Within r2SCAN, GaFe3Sb (space group P-6m2) is found to have a net moment per formula unit of 7.2 μB.